| Formula | Symmetry | experiment | Method | Remark | Result |
|---|---|---|---|---|---|
| RbO3F | #160 | - | revPBE+D3(BJ) | - | E_form -0.47 eV atom⁻¹ |
| LiFe2Ga | I4/mmm | - | DFT (r2SCAN) | - | highest magnetic moment on any atom 2.72 μB; μ0M 1.18 T; absolute spin polarisation at the Fermi level 35 %; energetic preference for ferromagnetism over the lowest-lying alternative ordering 14.6 meV per magnetic atom |
| BaPbZr2O6 | #146 | - | DFT (PBE) | - | E_form -2.87 eV atom⁻¹ |
| ZrCuAu2 (211) surface | #225 | - | DFT (r2SCAN) | - | γ_surf 1.43 J/m^2 |
| sodium rhenate(VII) (NaReO4) | #88 | - | DFT (r2SCAN) | - | volume per atom 13.7 Å3/atom |
| MoGeSi | #107 | - | DFT (r2SCAN) | - | bulk modulus B0 196 GPa |
| Al3Zn | #194 | - | DFT (PBEsol) | - | near-Fermi-level density of states (DOS, window half-width ≈ 0.4 eV) 0.403 states/eV per atom; alloy formation energy referenced to the P63/mmc phases of aluminum and zinc 47.52 meV atom⁻¹ |
| NaLiZn2P2 | #26 | - | r2SCAN+rVV10 | - | E_form -0.52 eV atom⁻¹ |
| mariinskite (beryllium chromite) | - | density = 4420 kg/m³ | r2SCAN+U | - | density 4.63 g/cm3; ΔE vs. competing phases -15 meV atom⁻¹ |
| NaCl-type stannous selenide | - | - | DFT (PBEsol) | without LO-TO splitting | highest-frequency Γ mode without LO–TO splitting 38 cm⁻¹ |
| Rh3Ag | P4/mmm | - | DFT (PBE) | - | volume per atom 14.9 Å3/atom |
| TaRhCo2 | #123 | - | PET-OMat-S (machine-learned potential) | - | E_form -0.34 eV atom⁻¹ |